Simulation summary

Cu2HgSiTeS3 (Cm) by r²SCAN => elastic constant (C11) 128 GPa, elastic constant (C12) 34.1 GPa, elastic constant (C13) 56.5 GPa, elastic constant (C22) 102 GPa, elastic constant (C23) 60.5 GPa, elastic constant (C33) 88.9 GPa
Al₅As₃S₃ (Pmm2), vacant As site, Wyckoff position 1c at (0.5, 0, 0.26), growth conditions giving the defect its lowest formation energy by r2SCAN with HSE06 band edges (remark: further charges may be stable) => formation energy with Fermi level in mid gap 2.76 eV
Bi3ScS3Te3 (Pm) by PET-OMat-S+D3(BJ) (machine-learned potential) => volume 28.1 Å³ per atom
Na₂TlOsBr₈ (P2/m) by r2SCAN+rVV10 => largest spin moment within a sphere 0.73 μB
P-3m1 CaMg2Sb2(0001) on F-43m GaAs(100), fit 4 by r2SCAN+rVV10 => work of separation 0.972 J/m², shortest distance across 2.54 Å, interface dipole -0.978 eV
MgRuGe (P4/nmm) by HSE => theoretical band gap 0.00 eV
Pd₂Pt₃Cu₃ (C2/m) by r²SCAN => states at the Fermi level 0.82 per eV per atom
Co₃Pt (C2/m) by r²SCAN => permittivity at 633 nm (ε1) -12, permittivity at 633 nm (ε2) 23
Mg4Zn2S4TeSe (Cm) by PET-OMAD-S+D3(BJ) (machine-learned potential) => energy of formation -1.11 eV per atom
SrRhIrAs2 (I-4m2), 193Ir Mössbauer spectrum by r²SCAN => isomer shift against Ir metal (Ir) -0.63 mm/s
NaBaLaCl₆ (P3) by MACE-MPA-0 (machine-learned potential) => elastic constant C44 19.19 GPa, Poisson's ratio (Hill average) 0.297, longitudinal speed of sound in a polycrystal 3.898 km/s, transverse speed of sound in a polycrystal 2.095 km/s, elastic Debye temperature 232.7 K
C13H13O5PW (P-1) by r2SCAN+SOC => valence spin splitting 0.00 meV, valence spin splitting coefficient α 0.00 eV Å, conduction spin splitting 0.00 meV, conduction spin splitting coefficient α 0.00 eV Å
AuS (C2/m) by r2SCAN+SOC (remark: The undoped crystal's own electrons and holes change the coefficient by 10 μV/K or more up to 10¹⁸ per cm³ at 600 K and up to 10¹⁹ at 900 K, and the second set's often at heavier doping and lower temperature too. Those values, of which some even have their sign reversed, hang on the gap, and on giving electrons and holes the same relaxation time. r2SCAN usually makes a gap too narrow. HSE06 gives these bands a gap of 1.00 eV) => undoped Seebeck coefficient (best conducting, 300 K) -400 μV/K, undoped Seebeck coefficient (best conducting, 600 K) -236 μV/K, undoped Seebeck coefficient (best conducting, 900 K) -179 μV/K, undoped Seebeck coefficient (second, 300 K) -624 μV/K, undoped Seebeck coefficient (second, 600 K) -343 μV/K, undoped Seebeck coefficient (second, 900 K) -230 μV/K
Zr2Fe2Al (Immm), -3% uniaxial strain along [100] by EAM (force field) => lowest optical phonon at the zone centre (negative if imaginary) 65.64 cm⁻¹
AcNiSn₂ (Cmcm) by r²SCAN => unscreened plasma energy of free electrons 3.99 eV, least unscreened plasma energy over polarisations 3.31 eV, lowest plasmon 12.64 eV, sunlight absorbed by an opaque piece 48 %, daylight through a 10 nm film 28 %, width of hyperbolic range 0.00 eV
Ba₄Hf₃O₁₀ (I4/mmm), p-type transport by HSE06+SOC => Seebeck coefficient at 900 K (doping 1e+18 per cm³) 853 μV/K, Seebeck coefficient at 900 K (doping 1e+19 per cm³) 655 μV/K, Seebeck coefficient at 900 K (doping 1e+20 per cm³) 457 μV/K, Seebeck coefficient at 900 K (doping 1e+21 per cm³) 259 μV/K
SrBiCoRuO₆ (Pc) by r2SCAN+U shifted to the HSE06 gap => theoretical onset above band gap 0.21 eV, onset of direct absorption at 10 per μm 2.34 eV, direct absorption at 589 nm 0.91 per μm, efficiency of an ideal solar cell 0.5 μm thick by direct absorption 18.6 %
Y3PdPt2In3 (P-62m) by r²SCAN => field gradient Vzz (Y) 4.26 ×10²¹ V/m², field gradient's asymmetry (Y) 0.26, field gradient Vzz (Pd) 5.03 ×10²¹ V/m², field gradient's asymmetry (Pd) 0.00, quadrupole coupling size (Pd) 80.3 MHz, highest NQR line (Pd) 24.1 MHz
Ti₃MoSi₄C₈ (R3m), at 3 GPa by GGA-PBEsol => volume 11.4 Å³ per atom
Te₃S (P3₁21), temperature: 300, bands: hse06, carriers: electrons, doping: 19 by perturbation theory (r2SCAN) => electronic permittivity, as AMSET was given it 17.4
FrYS2 (R-3m) by HSE => theoretical least direct gap 3.51 eV, theoretical band gap with spin-orbit coupling 2.93 eV, theoretical least direct gap with spin-orbit coupling 3.42 eV
LaMnAgGe₂ (I-4m2) by r²SCAN => permittivity at 633 nm (ε1) 6.3, permittivity at 633 nm (ε2) 17
ZnS (P3m1), (11-20) surface, ending in ZnS over ZnS by r²SCAN => surface energy 0.52 J/m²
C8H16Cu4I4S4 (P4/n) by r2SCAN+rVV10 => gap slope with pressure -207 meV/GPa, theoretical gap slope with log volume 3.04 eV, theoretical least direct gap slope with log volume 3.03 eV, hydrostatic bulk modulus 14.7 GPa
ZnMnO₃ (Pnma) by r2SCAN+U => electrons per atom (filled shells, Zn 3d) 9.9, band centre from the valence band top (filled shells, Zn 3d) -4.40 eV, electrons per atom (filled shells, Mn 3d) 4.8, band centre from the valence band top (filled shells, Mn 3d) -4.04 eV, electrons per atom (filled shells, O 2p) 5.1, band centre from the valence band top (filled shells, O 2p) -2.96 eV
TlCuCl₂F (I4/mcm) by HSE => theoretical band gap 2.18 eV
MgSiP₂ (Pna2₁), p-type transport by HSE06+SOC => highest power factor over relaxation time (with a coefficient of at least 100 microvolt per K, 300 K) 4.1 ×10¹⁰ W/(m K² s)
HfTa₂As (Cmcm) by r2SCAN, intrinsic part, bands filled at 300 K => spin Hall conductivity in r2SCAN -664 ħ/e S/cm, spin Hall conductivity in r2SCAN with the spin along its own flow 19 ħ/e S/cm
La₆PtS₅ (C2/m) by r2SCAN+rVV10 => mean Bader basin volume (La) 22.4 Å³, mean Bader basin volume (Pt) 34.4 Å³, mean Bader basin volume (S) 28.1 Å³
CsVI₃ (P6₃/mmc) by r2SCAN+U+rVV10 => elastic constant (C11) 32.1 GPa, elastic constant (C12) 10.1 GPa, elastic constant (C13) 7.0 GPa, elastic constant (C33) 35.7 GPa, elastic constant (C44) 2.5 GPa
Cs₂Au₂Se₃ (C2/c) by r2SCAN+rVV10 => energy above hull 10 meV/atom, cohesive energy 3.24 eV/atom, density 6.44 g/cm³, formation energy with spin-orbit coupling -0.755 eV/atom
La3Cr2N6 (I4/mmm) by r²SCAN => electrons per atom (filled shells, La 5d) 1.4, band centre from the Fermi level (filled shells, La 5d) -3.22 eV, electrons per atom (filled shells, La 4f) 0.2, band centre from the Fermi level (filled shells, La 4f) -2.13 eV, electrons per atom (filled shells, Cr 3d) 4.2, band centre from the Fermi level (filled shells, Cr 3d) -3.42 eV